ordered MoSe0.5S1.5 in P-6m2 was studied in r²SCAN+rVV10 and r²SCAN (remark: signs depend on the cell's orientation), where its piezoelectric stress coefficient (e22) equals 0.00 C/m².

Within r²SCAN+rVV10 and r²SCAN, SeS (selenium monosulfide) in C2 (remark: signs depend on the cell's orientation) is found to have a piezoelectric stress coefficient (e34) of 0.12 C/m² and a piezoelectric stress coefficient (e36) of 0.10 C/m².